1. Ge7Si [P3m1]: GFN1-xTB (tight binding) unit cell volume 192.2 Å³, number of formula units Z 1
2. Rb2HgZnF6 [Fm-3m]: PBEsol+D3 unit cell volume 636.9 Å³, number of formula units Z 4, volume per atom 15.92 Å³
3. trigonal NbMoSSe₃ [No. 156]: GFN1-xTB (tight binding) (remark: doubtful: it relaxed to a cell whose proportions differ from the given one's by over 8%) unit cell volume 109.2 Å³, number of formula units Z 1
4. monoclinic YSe₂F [No. 14]: r2SCAN+rVV10 unit cell volume (16 atoms) 319.0 Å³
5. orthorhombic In₄NSb₃ [No. 23]: PBEsol unit cell volume 376.3 Å³, number of formula units Z 2
6. tetragonal LaOs₂Hg₂C [No. 123]: OFR2 unit cell volume (6 atoms) 108.8 Å³
7. K2SiP2 [Ibam]: MACE-MPA-0 (machine-learned potential) unit cell volume (Z = 4) 547.8 Å³
8. monoclinic Ag₂BeCl₆ [No. 5]: r2SCAN+rVV10 unit cell volume (18 atoms) 390.8 Å³
9. monoclinic Sb₃Se₂ [No. 12]: PET-MAD-S 1.6 (machine-learned potential) (remark: doubtful) unit cell volume 281.9 Å³, number of formula units Z 2, volume per atom 28.19 Å³
10. ST12 germanium: GFN1-xTB (tight binding) unit cell volume 268.6 Å³, number of atoms in the cell 12
11. orthorhombic Be₂Hf [No. 65]: PBEsol unit cell volume (6 atoms) 76.98 Å³
12. SnGe [F-43m]: PBE unit cell volume 240.0 Å³, number of atoms in the cell 8, volume per atom 30.00 Å³
13. tetragonal Ni₃CuAl₂ [No. 123]: PBEsol unit cell volume 68.33 Å³, number of atoms in the cell 6
14. triclinic C₇H₈N₂O₄S [No. 2]: r2SCAN+rVV10 unit cell volume 416.7 Å³, number of formula units Z 2, volume per atom 9.470 Å³
15. orthorhombic NbPb₂ [No. 70]: r2SCAN unit cell volume (48 atoms) 1168 Å³
16. RbTlPuF6 [P-31c]: r2SCAN unit cell volume (18 atoms) 373.9 Å³
17. monoclinic Na₄Cd₄P₂BiSb [No. 6]: r2SCAN unit cell volume 301.9 Å³, number of atoms in the cell 12
18. KAgSe [P4/nmm]: LDA unit cell volume 141.8 Å³, number of atoms in the cell 6
19. orthorhombic HgCl₂ (mercury dichloride) [No. 62]: HSEsol unit cell volume (Z = 4) 331.8 Å³
20. monoclinic Hg₂MnF₆ [No. 14]: r2SCAN+U+rVV10 unit cell volume 221.2 Å³, number of formula units Z 2
21. tetragonal Sc₂BiN [No. 129]: r2SCAN unit cell volume 155.4 Å³, number of atoms in the cell 8
22. VCoSi [F-43m]: r2SCAN+rVV10 unit cell volume 155.0 Å³, number of formula units Z 4, volume per atom 12.92 Å³
23. tetragonal BaGa₄Ge₃ [No. 123]: PBEsol unit cell volume 170.6 Å³, number of atoms in the cell 8
24. FeSi-type osmium monosilicide [No. 198]: revPBE unit cell volume 110.8 Å³, number of atoms in the cell 8